Calculated properties

BaCa$_2$Au$_2$ (space group Cmc2$_1$) by DFT-r2SCAN => distance to the convex hull 49 meV per atom, cohesive energy (E$_{coh}$) 3.28 eV atom⁻¹, N(E$_F$) 0.64 per eV per atom, γ$_{bare}$ 7.55 mJ/(mol K²), D$_{calc}$ 6.41 g/cm^3, formation energy with SOC -0.682 eV atom⁻¹
GdNiGa$_4$ (space group Cmcm) by DFT-r2SCAN => distance to the convex hull 11 meV per atom, cohesive energy (E$_{coh}$) 3.89 eV atom⁻¹, N(E$_F$) 0.31 per eV per atom, γ$_{bare}$ 4.32 mJ/(mol K²), D$_{calc}$ 8.06 g/cm^3
Ce$_2$Pb$_3$Bi$_3$ (space group Pmmm) by r2SCAN+rVV10 => distance to the convex hull 36 meV per atom, cohesive energy (E$_{coh}$) 3.74 eV atom⁻¹, N(E$_F$) 0.73 per eV per atom, γ$_{bare}$ 13.76 mJ/(mol K²), D$_{calc}$ 10.66 g/cm^3, formation energy with SOC -0.550 eV atom⁻¹
La3Fe (space group Pnma) by DFT-r2SCAN => distance to the convex hull 146 meV per atom, cohesive energy (E$_{coh}$) 3.97 eV atom⁻¹, N(E$_F$) 0.84 per eV per atom, γ$_{bare}$ 7.92 mJ/(mol K²), D$_{calc}$ 6.37 g/cm^3